Within DFT (PBEsol), In5Br3I2 [C2/m] is found to have a conventional cell volume of 719.0 Å³, a number of formula units Z of 2 and a volume per atom of 35.95 Å³.
Zr2TiWSi4 [Pmm2] was studied in r2SCAN meta-GGA, where its conventional cell volume equals 132.9 Å³, its number of formula units Z equals 1 and its volume per atom equals 16.61 Å³.
NiUS3 [Pnma] was studied in r2SCAN meta-GGA, where its conventional cell volume equals 372.8 Å³, its number of atoms in the cell equals 20 and its volume per atom equals 18.64 Å³.
Within MACE-MPA-0 (machine-learned potential), MgAu4As2 [P42/mnm] is found to have a conventional cell volume of 291.6 Å³ and a number of atoms in the cell of 14.
Within r2SCAN+rVV10, Bi3InSe6 [R3m] is found to have a conventional cell volume (hexagonal axes) of 843.6 Å³ and a number of formula units Z of 3.
cadmium diarsenide [I4122] was studied in r2SCAN-L, where its conventional cell volume (12 atoms) equals 308.9 Å³.
Within EAM (force field), Cu3Al [P63/mmc] is found to have a conventional cell volume (Z = 2) of 92.59 Å³.
Ca4TeSIBr [P2/m] was studied in optPBE-vdW, where its conventional cell volume (8 atoms) equals 236.2 Å³ and its volume per atom equals 29.52 Å³.
Within DFT-LDA, palladium monoselenide [P63/mmc] is found to have a conventional cell volume (4 atoms) of 69.84 Å³.
Within rev-vdW-DF2, Mg2In2SeS4 [P-3m1] is found to have a conventional cell volume (Z = 1) of 209.1 Å³.
Cd5S2SeTe2 [R3m] was studied in r2SCAN meta-GGA, where its conventional cell volume (hexagonal axes) equals 894.9 Å³ and its number of formula units Z equals 3.
Within r2SCAN meta-GGA, Ba2ScIrO6 [Fm-3m] is found to have a conventional cell volume of 540.4 Å³ and a number of formula units Z of 4.